Calculated properties

WS2, doped with 10^19.6 cm⁻³ Nb, grown at 600 °C with anion share 0.6 by our DFT code (r²SCAN) -> log10 of the holes per cm³ 19.17, acceptor level 0.110 eV, supersaturation -0.354 eV
sodium-doped SnS containing 30 mol% SnSe, with a dopant concentration of 10^19.6 cm⁻³, grown at 300 °C and anion share 1 by VASP (PBEsol) -> log10 of the holes per cm³ 19.61, acceptor level 0.00142 eV, supersaturation -0.169 eV
GaAs, doped with 10^16.4 cm⁻³ Zn, grown at 600 °C with anion share 0.38 and 10^−1 bar of hydrogen, annealed at 400 °C by VASP (PBEsol) -> log10 of the holes per cm³ 16.60, supersaturation -1.04 eV
beryllium-doped GaAs with a dopant concentration of 10^19.6 cm⁻³, annealed at 725 °C after growth at 900 °C, an anion share of 1 and a hydrogen partial pressure of 10^−1 bar by VASP (PBEsol) -> log10 of the holes per cm³ 19.60, log10 of the solubility per cm³ 20.65, supersaturation -0.578 eV
BAs, doped with 10^18.65 cm⁻³ Be, grown at 900 °C with anion share 0.24 by our DFT code (r²SCAN) -> log10 of the holes per cm³ 18.65, acceptor level 0.0464 eV, log10 of the solubility per cm³ 19.52, supersaturation -0.399 eV
WSe2, doped with 10^20.54 cm⁻³ Nb, grown at 1100 °C with anion share 0.6 by VASP (PBEsol with hybrid band edges) -> log10 of the holes per cm³ 20.54, acceptor level 0.139 eV, log10 of the solubility per cm³ 20.86, supersaturation -0.208 eV
Ge, doped with 10^20.27 cm⁻³ Ga, grown at 720 °C by VASP (PBEsol with hybrid band edges) -> log10 of the holes per cm³ 20.27
ZnTe containing 10^18.2 As atoms/cm³, grown at 690 °C and anion richness 0.2 (0 = anion-poor, 1 = anion-rich) by HSE (33% exact exchange) defect energies in mass action -> log10 of the holes per cm³ 18.03, supersaturation -0.375 eV
niobium-doped WS2 containing 25 mol% MoS2, with a dopant concentration of 10^17.5 cm⁻³, grown at 1025 °C and anion share 1 by VASP (PBEsol with hybrid band edges) -> log10 of the holes per cm³ 16.66, acceptor level 0.184 eV, supersaturation -1.38 eV
silicon–germanium with 14% germanium content, grown at 800 °C and doped with gallium to 10^19.4 atoms/cm³ by our DFT code (r²SCAN) -> log10 of the holes per cm³ 19.40, acceptor level 0.0354 eV, supersaturation -0.288 eV
GaSe containing 10^17 Cd atoms/cm³, grown at 800 °C and anion richness 1 (0 = anion-poor, 1 = anion-rich) by our DFT code (r²SCAN) -> log10 of the holes per cm³ 16.74, log10 of the compensating charge per cm³ 13.21, log10 of the solubility per cm³ 17.68, supersaturation -0.210 eV
InP containing 10^17 Mg atoms/cm³, grown at 700 °C and anion richness 0.7 (0 = anion-poor, 1 = anion-rich) by our DFT code (r²SCAN) -> log10 of the holes per cm³ 16.98, supersaturation -0.651 eV
zinc-doped GaSb containing 20 mol% GaAs, with a dopant concentration of 10^15.3 cm⁻³, grown at 550 °C and anion share 0.42 by our DFT code (r²SCAN) -> log10 of the holes per cm³ 17.07, acceptor level 0.0130 eV, supersaturation -1.36 eV
cadmium-doped GaAs containing 50 mol% GaSb, with a dopant concentration of 10^16.4 cm⁻³, grown at 550 °C and anion share 0.3 by VASP (PBEsol with hybrid band edges) -> log10 of the holes per cm³ 16.50, log10 of the solubility per cm³ 18.44, supersaturation -0.602 eV
zinc-doped GaP with a dopant concentration of 10^17.45 cm⁻³, annealed at 550 °C after growth at 550 °C, an anion share of 0.8 and a hydrogen partial pressure of 10^−1 bar by VASP (PBEsol) -> log10 of the holes per cm³ 17.40, supersaturation -0.574 eV
SnS containing 10^18.6 Na atoms/cm³, grown at 350 °C and anion richness 1 (0 = anion-poor, 1 = anion-rich) by VASP (PBEsol with hybrid band edges) -> log10 of the holes per cm³ 18.77, supersaturation -0.319 eV
4H-SiC, doped with 10^20.3 cm⁻³ Al, grown at 2100 °C with anion share 1 by VASP (PBEsol) -> log10 of the holes per cm³ 20.11, supersaturation -0.309 eV
GaAs containing 10^19.7 Zn atoms/cm³, grown at 900 °C and anion richness 0.7 (0 = anion-poor, 1 = anion-rich) by our DFT code (r²SCAN) -> log10 of the holes per cm³ 19.70, supersaturation -0.615 eV
ZnTe containing 10^17.4 P atoms/cm³, grown at 420 °C and anion richness 0.2 (0 = anion-poor, 1 = anion-rich) by VASP (PBEsol with hybrid band edges) -> log10 of the holes per cm³ 17.33, log10 of the compensating charge per cm³ 13.8, supersaturation -0.00978 eV
BP containing 10^18.25 Ge atoms/cm³, grown at 1100 °C and anion richness 1 (0 = anion-poor, 1 = anion-rich) by VASP (PBEsol with hybrid band edges) -> log10 of the holes per cm³ 16.12, acceptor level 0.104 eV, log10 of the compensating charge per cm³ 17.94, supersaturation 0.582 eV
silicon-doped BP with a dopant concentration of 10^17.65 cm⁻³, annealed at 575 °C after growth at 900 °C, an anion share of 0 and a hydrogen partial pressure of 10^−3 bar by VASP (PBEsol with hybrid band edges) -> log10 of the holes per cm³ 17.48, log10 of the solubility per cm³ 18.45, supersaturation -0.355 eV
1200 °C-grown Si with 10^16/cm³ B doping by VASP (PBEsol) -> log10 of the holes per cm³ 16.25, log10 of the solubility per cm³ 20.22, supersaturation -1.50 eV
4H-SiC, doped with 10^19.5 cm⁻³ Al and 10^20 cm⁻³ Ge, grown at 1600 °C with anion share 0.7 by our DFT code (r²SCAN) -> log10 of the holes per cm³ 18.75, log10 of the compensating charge per cm³ 14, supersaturation -0.0184 eV
900 °C-grown Ge with 10^18.9/cm³ B doping by our DFT code (r²SCAN) -> log10 of the holes per cm³ 18.91, acceptor level 0.00697 eV, supersaturation -0.0176 eV
CuI containing 10^15 Zn atoms/cm³, grown at 200 °C and anion richness 0.85 (0 = anion-poor, 1 = anion-rich) by VASP (PBEsol with hybrid band edges) -> log10 of the holes per cm³ 18.79, acceptor level 0.150 eV, log10 of the compensating charge per cm³ 16.29
crystal of CuGaSe2 grown at anion share 1, copper share 0.6 and a temperature of 950 °C, with magnesium doping of 10^19 per cm³ by VASP (PBEsol with hybrid band edges) -> log10 of the holes per cm³ 18.41
crystal of CuScO2 grown at anion share 1, copper share 1 and a temperature of 1100 °C, with magnesium doping of 10^20.5 per cm³ by HSE06 defect energies in mass-action equilibrium -> log10 of the holes per cm³ 19.67, log10 of the solubility per cm³ 20.21, supersaturation 0.143 eV
solid solution of 45 mol% AlAs in GaAs, Zn-doped at a level of 10^18.6 cm⁻³, grown under hydrogen (10^−3 bar, 520 °C, anion share 0.5) and thermally annealed at 350 °C by HSE (33% exact exchange) defect energies in mass action -> log10 of the holes per cm³ 18.27, supersaturation -0.0179 eV
(Nb, F) co-doped WS2–30% MoS2 (10^20.7 cm⁻³ Nb, 10^18 cm⁻³ F) annealed at 550 °C after growth at 900 °C in 10^−4 bar of hydrogen at anion share 1 by VASP (PBEsol with hybrid band edges) (remark: hydrogen from H2 or its compound with the anion, whichever gives it the lower chemical potential) -> log10 of the holes per cm³ 20.70, supersaturation 0.301 eV
cadmium-doped AlP with a dopant concentration of 10^16.4 cm⁻³, annealed at 350 °C after growth at 550 °C, an anion share of 0.8 and a hydrogen partial pressure of 10^−3.5 bar by our DFT code (r²SCAN) -> log10 of the holes per cm³ 16.01, log10 of the solubility per cm³ 17.24, supersaturation -0.270 eV
MoS2 containing 10^18.3 Nb atoms/cm³, grown at 480 °C and anion richness 0.7 (0 = anion-poor, 1 = anion-rich) by VASP (PBEsol with hybrid band edges) -> log10 of the holes per cm³ 17.27, acceptor level 0.177 eV, supersaturation -0.415 eV
MoTe2 containing 10^20.7 Nb atoms/cm³, grown at 800 °C and anion richness 0.6 (0 = anion-poor, 1 = anion-rich) by HSE06 defect energies with mass action -> log10 of the holes per cm³ 20.70, log10 of the solubility per cm³ 21.03, supersaturation -0.155 eV